We ran DFT (r2SCAN) on La3NiGa5 (space group P-62m) and found that its cell volume V (9 atoms) is 199.8 Å³ and its volume per atom is 22.20 Å³.